DFT results

MACE-MPA-0 (machine-learned potential) gives Zr3Nb2O10 (C2/m) a unit cell volume of 332.3 Å³ and a number of atoms in the cell of 30. BEEF-vdW gives orthorhombic TaSiP2 (Amm2, orthorhombic) a cell volume V (8 atoms) of 125.9 Å³. PET-MAD-S 1.6 (machine-learned potential) gives B3 BeTe a unit cell volume of 181.3 Å³ and a number of atoms in the cell of 8. PET-OMat-S (machine-learned potential) predicts that monoclinic La3Tl4Sn2 (C2/m, monoclinic) has a unit cell volume (Z = 2) of 562.4 Å³. PBEsol gives monoclinic TiV3C2AsP (Cm, monoclinic) a cell volume of 366.9 Å³, a number of formula units Z of 4 and a volume per atom of 11.47 Å³. LDA+SOC gives rhombohedral CsRbK2BeAs2 (R3m, rhombohedral) a cell volume (hexagonal axes) of 725.6 Å³, a number of formula units Z of 3 and a volume per atom of 34.55 Å³. r2SCAN gives orthorhombic Ba8Sr23RuO32 (Pmmm, orthorhombic) a unit cell volume of 1167 Å³ and a number of formula units Z of 1. PET-OMAD-S+D3(BJ) (machine-learned potential) predicts that monoclinic YInI6 (C2, monoclinic) has a conventional cell volume of 581.1 Å³, a number of atoms in the cell of 16 and a volume per atom of 36.32 Å³. GFN1-xTB (tight binding) gives rhombohedral GaInN2 (R-3m, rhombohedral) a cell volume V (hexagonal axes) of 150.8 Å³ and a number of formula units Z of 3. PBEsol predicts that monoclinic RuCo2NiSi8 (Cm, monoclinic) has a unit cell volume (24 atoms) of 317.6 Å³. PBEsol predicts that rhombohedral AgInSSe (R3m, rhombohedral) has a cell volume V (hexagonal axes) of 244.5 Å³ and a number of atoms in the cell of 12. r2SCAN gives zinc-blende SnC (F-43m) a conventional cell volume (Z = 4) of 128.7 Å³ and a volume per atom of 16.09 Å³.